{"formula": "Ba12IrAu6", "sg": "R-3", "xc": "r2SCAN meta-GGA", "enthalpy of formation [eV per atom]": -0.56}
{"formula": "Hf4SnTe5", "sg": "C2/m", "xc": "r2SCAN+rVV10", "V_zz(Sn) [×10²¹ V/m²]": 1.40, "electric field gradient asymmetry η at the tin nucleus": 0.55}
{"formula": "manganese(III) oxychloride (MnOCl)", "sg": "P21/m, #11", "xc": "r2SCAN+U+rVV10", "layer thickness between outermost atomic planes [angstrom]": 5.18, "interlayer d-spacing of the bulk [angstrom]": 7.78, "minimum interatomic separation between neighbouring layers [angstrom]": 3.59}
{"formula": "Fm-3m ScS(100) on P4/nmm BaHfN2(001)", "xc": "r2SCAN+rVV10", "shortest distance across the interface [angstrom]": 2.02, "interface dipole [eV]": 1.76}
{"formula": "Sn2TeI2 (0001) surface", "sg": "R-3m, #166", "xc": "r2SCAN+rVV10", "surface ionization potential (IP) [eV]": 5.41}
{"formula": "Ti5Te", "sg": "Cmmm", "case": "at 8 GPa", "xc": "PET-OMAD-S (machine-learned potential)", "min. optical phonon freq. at Γ (imag. as negative) [cm⁻¹]": 87.23}
{"formula": "VCuK2Te4", "sg": "Fddd, #70", "xc": "r2SCAN+rVV10", "enthalpy of formation [eV per atom]": -0.70}
{"formula": "Al3Ru4Cr", "sg": "I4/mmm, #139", "xc": "r2SCAN meta-GGA", "total magnetic moment per atom [μB per atom]": 0.00}
{"formula": "IrCoLa2", "sg": "Amm2, #38", "xc": "r2SCAN meta-GGA", "shear modulus G [GPa]": 21.8, "Young's modulus [GPa]": 58.1, "Poisson ratio": 0.33, "ρ_calc [g/cm³]": 9.05, "bulk modulus [GPa]": 56.2, "elastic anisotropy index Aᵁ": 0.21}
{"formula": "Ra2RbIO6", "sg": "R-3, #148", "xc": "r2SCAN meta-GGA", "splitting of the top two valence bands [eV]": 0.09}
{"formula": "diyttrium carbide (Y2C)", "sg": "Fd-3m, #227", "xc": "r2SCAN meta-GGA", "absorption cross section per particle volume (C_abs/V) for a small sphere immersed in water, 400 to 700 nm [μm²/μm³]": 19, "absorption cross section per particle volume (C_abs/V) for a small sphere immersed in water, 700 to 1350 nm [μm²/μm³]": 7.9}
{"formula": "Au(100)/In4Sn3O12(001) interface", "xc": "r2SCAN+rVV10 with HSE06 band edges", "remark": "this method failed a lab check: a barrier's change between two metals on one substrate", "Schottky barrier to the conduction band [eV]": 0.293, "Schottky barrier to the valence band [eV]": 2.49}
{"formula": "C7H10NO6P", "sg": "P-1", "xc": "r2SCAN+rVV10 shifted to the HSE06 gap", "photon energy at which the direct absorption coefficient reaches 1 μm⁻¹ [eV]": 4.74, "calculated blueshift of the absorption onset from the bandgap [eV]": 0.06, "photon energy at which the direct absorption coefficient reaches 10 μm⁻¹ [eV]": 4.80, "absorption coefficient at 589 nm from direct transitions [per μm]": 0.00, "η_max of an ideal 0.5 μm thick solar cell (direct transitions only) [%]": 0.0}
{"formula": "zinc oxide (ZnO)", "sg": "P63mc, #186", "case": "O_{i} center, in the growth that favours it most", "xc": "r2SCAN with HSE06 band edges", "defect formation energy at the valence band maximum (q = +1) [eV]": 2.27, "defect formation energy at the valence band maximum (q = 0) [eV]": 3.14, "defect formation energy at the valence band maximum (q = -1) [eV]": 5.80, "defect formation energy at the valence band maximum (q = -2) [eV]": 8.32}
{"formula": "NiSO4", "sg": "P21/m", "case": "at 600 K", "xc": "r2SCAN+U+rVV10", "intragranular κ_lat along the a axis (grain size 100 nm) [W m⁻¹ K⁻¹]": 4.1, "lattice thermal conductivity κ_L of an individual 100 nm crystallite along the b axis [W m⁻¹ K⁻¹]": 2.8, "κ_L along c in a single 100 nm grain [W m⁻¹ K⁻¹]": 0.94}
{"formula": "Cs2Ge2SiO7 (001) surface", "sg": "P1, #1", "xc": "r2SCAN+rVV10", "surface energy [J/m^2]": 0.28}